First-principles data

When Sn₂CGe [P6₃mc, No. 186] is calculated with PBE, the conventional cell volume (Z = 2) is 180.9 Å³ and the volume per atom is 22.62 Å³.
When LaPt [P6₃/mmc, No. 194] is calculated with HISS, the unit cell volume is 106.8 Å³ and the number of formula units Z is 2.
When Bi₂SSe₂ [R-3m, No. 166] is calculated with LDA, the cell volume (hexagonal axes, Z = 3) is 399.2 Å³.
When KPd2P2 [I4/mmm] is calculated with r2SCAN, the unit cell volume (Z = 2) is 175.1 Å³.
When ordered W₀.₅Mo₀.₅STe [Cm, No. 8] is calculated with PET-OMAD-S+D3(BJ) (machine-learned potential), the cell volume (12 atoms) is 231.5 Å³.
When BeCu₄O₆ [R-3m, No. 166] is calculated with PBE, the unit cell volume (hexagonal axes, 33 atoms) is 387.1 Å³.
We ran LDA on B1 sodium bromide and found that its conventional cell volume is 197.1 Å³ and its number of formula units Z is 4.
We ran r2SCAN+rVV10 on NiAlAsSe [P3m1] and found that its unit cell volume (Z = 3) is 214.9 Å³.
When Bi6Al5IrW6O36 [P321] is calculated with r2SCAN, the volume of the unit cell is 669.6 Å³ and the number of formula units Z is 1.
When Cu₂ZnI₄ [I-42m, No. 121] is calculated with r2SCAN, the unit-cell volume (14 atoms) is 439.2 Å³ and the volume per atom is 31.37 Å³.
When Rb2TlRhF6 [Fm-3m] is calculated with r2SCAN, the cell volume (40 atoms) is 752.4 Å³ and the volume per atom is 18.81 Å³.
When Mn₂CoAl₃ [P4/mmm, No. 123] is calculated with r2SCAN, the unit-cell volume (Z = 1) is 77.94 Å³.
We ran PBE on MnVN₂ [R-3m, No. 166] and found that its volume of the unit cell (hexagonal axes) is 104.7 Å³ and its number of atoms in the cell is 12.
When KMn₃O₆ [Ama2, No. 40] is calculated with r2SCAN, the unit cell volume (40 atoms) is 559.6 Å³.
When WPI [P-6m2] is calculated with PBE+D3(BJ), the unit cell volume is 117.2 Å³ and the number of formula units Z is 2.
When TiVO₂ [P-6, No. 174] is calculated with HSE06, the cell volume V is 123.6 Å³ and the number of atoms in the cell is 12.